Crystal  Symmetry  Method  Result
chalcopyrite ZnSiP₂  #122  r²SCAN0  volume of the conventional unit cell (16 atoms) 301.8 Å³; volume per atom 18.86 Å³
Mg₃CdO₄  #31  r²SCAN  cell volume V 204.8 Å³; number of formula units Z 2
BiAs  #186  revPBE  unit-cell volume (4 atoms) 146.2 Å³; volume per atom 36.56 Å³
BaNb₂WSe₆  #155  r²SCAN+rVV10  unit cell volume (hexagonal axes, 30 atoms) 756.9 Å³
Cs3ReH8  I-42m  r²SCAN  conventional cell volume (Z = 2) 409.0 Å³; volume per atom 17.04 Å³
Ba₂SrSb₂  #127  r²SCAN+rVV10  volume of the unit cell (10 atoms) 398.4 Å³
Bi2O2Se  I4/mmm  PBE0  unit cell volume (10 atoms) 183.9 Å³
CdMg4S4Se  R3m  PET-MAD-S 1.6 (machine-learned potential)  conventional cell volume (hexagonal axes) 716.3 Å³; number of atoms in the cell 30
La3SnC  P-1  r²SCAN  volume of the unit cell 289.1 Å³; number of formula units Z 2; volume per atom 28.91 Å³
W₂N  #59  HSE06  cell volume (6 atoms) 71.54 Å³; volume per atom 11.92 Å³
Ba2TeSe  P4/mmm  PBEsol  volume of the conventional unit cell (4 atoms) 154.6 Å³; volume per atom 38.66 Å³
Ba₄Sn₂SeS₇  #1  HISS  unit cell volume 428.7 Å³; number of atoms in the cell 14
Li2YPd2  P4/mmm  r²SCAN  unit-cell volume (Z = 1) 88.50 Å³; volume per atom 17.70 Å³
CeIr2  Fd-3m  OFR2  unit-cell volume 429.1 Å³; number of atoms in the cell 24
tetragonal WSi₂  -  PBE  conventional cell volume (6 atoms) 82.25 Å³
Mo₃Cu  #10  r²SCAN  volume of the unit cell (Z = 1) 59.20 Å³
ZrAsF  #1  r²SCAN+rVV10  cell volume 1359 Å³; number of atoms in the cell 78
IrNiSn₄  #123  PBEsol  unit cell volume 123.1 Å³; number of formula units Z 1; volume per atom 20.51 Å³
rock-salt BaTe  #225  optB88-vdW  unit cell volume (8 atoms) 346.2 Å³
KNaTe5  Cmcm  r²SCAN+rVV10  unit cell volume (28 atoms) 976.4 Å³
Sr7CoMn4Sb4O24  P1  HSE06  volume of the unit cell 493.6 Å³; number of atoms in the cell 40
GaAlAsBi  I212121  PET-OMAD-S (machine-learned potential)  unit cell volume (16 atoms) 430.1 Å³
Rh₂WO₆  #62  r²SCANh  unit cell volume (36 atoms) 421.2 Å³
DyAgAu₄  #119  r²SCAN  unit cell volume 237.4 Å³; number of formula units Z 2